Computed values

With HSE06, we obtain for Sn5SSeTe3 in #8 a cell volume V of 606.6 Å³ and a number of formula units Z of 2.